PBEsol+DMFT run on Nb4CN (P-3m1) finished: Sommerfeld coefficient γ = 7.572 mJ/(mol K²)
PBEsol+DMFT run on tetragonal Fe2 Ir1 Zr3 (P4/mmm, No. 123) finished: Sommerfeld coefficient γ = 32.316 mJ/(mol K²)
r2SCAN run on monoclinic Zn₃(AsO₄)₂ (zinc arsenate) (P2₁/c, No. 14) finished: CV at 50 K = 44 J/(mol K), CV at 100 K = 110 J/(mol K), CV at 200 K = 195 J/(mol K), CV at 298 K = 240 J/(mol K), CV at 600 K = 296 J/(mol K), CV at 1000 K = 313 J/(mol K)
PBEsol+DMFT run on tetragonal B1 C1 Mn4 (I422, No. 97) finished: Sommerfeld coefficient γ = 25.578 mJ/(mol K²)
r2SCAN+rVV10 run on monoclinic C4 Cs1 F9 O3 S1 (P2₁, No. 4) finished: CV at 50 K = 90 J/(mol K), CV at 100 K = 146 J/(mol K), CV at 200 K = 225 J/(mol K), CV at 298 K = 279 J/(mol K), CV at 600 K = 374 J/(mol K), CV at 1000 K = 416 J/(mol K)
PBEsol+DMFT run on tetragonal Cu2 Ir3 Ru1 (P4mm, No. 99) finished: Sommerfeld coefficient γ = 10.560 mJ/(mol K²)
PBEsol+DMFT run on orthorhombic Ta1 V1 (Cmmm, No. 65) finished: Sommerfeld coefficient γ = 11.128 mJ/(mol K²)
r2SCAN run on beta-Y2Si2O7 (C2/m) finished: Grüneisen γ(300 K) = 0.252, Cp(300 K) = 187.7 J/(mol K), 298.15 K entropy = 181.5 J/(mol K)
PBEsol+DMFT run on HfRhPtIn (I-4m2), (100) surface, 4.2 Å film finished: Sommerfeld coefficient γ = 4.168 mJ/(mol K²)
r2SCAN run on Sr2Co2CP2 (C2/m) finished: E_hull = 136 meV/atom, E_coh = 4.54 eV/atom, DOS at the Fermi level = 0.43 per eV per atom, γ_bare = 7.07 mJ/(mol K²), theoretical density = 5.00 g/cm³
r2SCAN run on hexagonal C1 Ge3 Y5 (P6₃/mcm, No. 193) finished: E_hull = 34 meV/atom, E_coh = 5.29 eV/atom, DOS at the Fermi level = 0.70 per eV per atom, γ_bare = 14.85 mJ/(mol K²), theoretical density = 5.52 g/cm³
r2SCAN run on CaMg14Zr (P4/mmm) finished: E_hull = 45 meV/atom, E_coh = 1.97 eV/atom, DOS at the Fermi level = 0.49 per eV per atom, γ_bare = 18.6 mJ/(mol K²), theoretical density = 2.10 g/cm³
PBEsol+DMFT run on (101̄1) rhombohedral Co2 Pd3 surface (R3̄m, No. 166), 4.6 Å thin film finished: Sommerfeld coefficient γ = 136.05 mJ/(mol K²)
r2SCAN run on triclinic Ca2 Mn1 N3 (P1̄, No. 2) finished: 50 K vibrational entropy = 5.4 J/(mol K), 100 K vibrational entropy = 26.4 J/(mol K), 200 K vibrational entropy = 76.2 J/(mol K), 298 K vibrational entropy = 118.2 J/(mol K), 600 K vibrational entropy = 207.6 J/(mol K), 1000 K vibrational entropy = 280.8 J/(mol K)
r2SCAN+rVV10 run on defect chalcopyrite CdAl₂Te₄ finished: CV at 50 K = 74.9 J/(mol K), CV at 100 K = 118.3 J/(mol K), CV at 200 K = 153.3 J/(mol K), CV at 298 K = 163.8 J/(mol K), CV at 600 K = 171.5 J/(mol K), CV at 1000 K = 173.6 J/(mol K)
r2SCAN run on orthorhombic Cu1 Sn3 Ti12 (Pmmm, No. 47) finished: E_hull = 35 meV/atom, E_coh = 4.61 eV/atom, DOS at the Fermi level = 0.98 per eV per atom, γ_bare = 37.0 mJ/(mol K²), theoretical density = 5.93 g/cm³, formation energy per atom including spin-orbit coupling = -0.245 eV/atom